First-principles data

Calculations on C4H5BrN2S in Pca21 with r2SCAN+rVV10 yield an electrons per atom (filled shells, S 3p) of 4.3, a band centre from the valence band top (filled shells, S 3p) of -1.27 eV, an electrons per atom (filled shells, Br 4p) of 5.7 and a band centre from the valence band top (filled shells, Br 4p) of -0.67 eV.
With r²SCAN, we obtain for tetragonal Ca-La-Sn compound Ca₂LaSn in P4/mmm an electrons per atom (filled shells, Sn 5p) of 3.7 and a band centre from the Fermi level (filled shells, Sn 5p) of -1.91 eV.
With r²SCAN, we obtain for tetragonal Ti-Pd-In compound Ti₅PdIn₄ in P4/mmm an electrons per atom (filled shells, Ti 3d) of 2.9, a band centre from the Fermi level (filled shells, Ti 3d) of -1.37 eV, an electrons per atom (filled shells, Pd 4d) of 9.2, a band centre from the Fermi level (filled shells, Pd 4d) of -3.75 eV, an electrons per atom (filled shells, In 5s) of 1.1 and a band centre from the Fermi level (filled shells, In 5s) of -6.31 eV.
Calculations on monoclinic barium copper iridium oxide (BaCuIrO₆) in C2 with r²SCAN yield an electrons per atom (filled shells, Ba 5p) of 5.9, a band centre from the valence band top (filled shells, Ba 5p) of -10.91 eV, an electrons per atom (filled shells, Cu 3d) of 9.0, a band centre from the valence band top (filled shells, Cu 3d) of -3.06 eV, an electrons per atom (filled shells, Ir 5d) of 5.8 and a band centre from the valence band top (filled shells, Ir 5d) of -5.69 eV.
With r²SCAN, we obtain for rhombohedral ScGa(BO₃)₂ in R3̄ an electrons per atom (filled shells, B 2p) of 1.0, a band centre from the valence band top (filled shells, B 2p) of -4.40 eV, an electrons per atom (filled shells, O 2p) of 4.9 and a band centre from the valence band top (filled shells, O 2p) of -2.72 eV.
With r²SCAN, we obtain for hexagonal chromium vanadium sulfide (CrV₄S₈) in P6₃/mmc an electrons per atom (filled shells, Cr 3d) of 4.8, a band centre from the valence band top (filled shells, Cr 3d) of -3.02 eV, an electrons per atom (filled shells, V 3d) of 3.9, a band centre from the valence band top (filled shells, V 3d) of -2.46 eV, an electrons per atom (filled shells, S 3p) of 4.5 and a band centre from the valence band top (filled shells, S 3p) of -3.91 eV.
Calculations on triclinic LiFeV(PO₄)₂F₂ in P1 with r2SCAN+U yield an electrons per atom (filled shells, O 2p) of 5.0, a band centre from the valence band top (filled shells, O 2p) of -3.34 eV, an electrons per atom (filled shells, F 2p) of 5.6 and a band centre from the valence band top (filled shells, F 2p) of -4.47 eV.
With r2SCAN+rVV10, we obtain for BeC4O4·4H2O in Cmcm an electrons per atom (filled shells, H 1s) of 0.4, a band centre from the valence band top (filled shells, H 1s) of -7.24 eV, an electrons per atom (filled shells, C 2p) of 2.3, a band centre from the valence band top (filled shells, C 2p) of -4.47 eV, an electrons per atom (filled shells, O 2p) of 4.9 and a band centre from the valence band top (filled shells, O 2p) of -3.51 eV.